| formula | space group | system | method | result |
|---|---|---|---|---|
| ordered Mg0.2Zn0.8O | P3m1, trigonal | thallium atom occupying a magnesium lattice site (Tl_Mg) | r2SCAN, against HSE06's band edges | donor transition level below the conduction band minimum 0.39 eV; acceptor ionization energy 2.58 eV; depth ΔE of the deepest defect level from the closer of Ec and Ev 0.39 eV |
| Mg2GeSiN4 | Pmn21 | interstitial Li | r2SCAN, against HSE06's band edges | donor transition level below the conduction band minimum 0.54 eV; depth ΔE of the deepest defect level from the closer of Ec and Ev 0.54 eV |
| ordered Hf0.5Zr0.5O2 | P-4m2, tetragonal | magnesium at an interstitial site (Mg_i) | r2SCAN, against HSE06's band edges | donor transition level below the conduction band minimum 0.77 eV; depth ΔE of the deepest defect level from the closer of Ec and Ev 0.77 eV |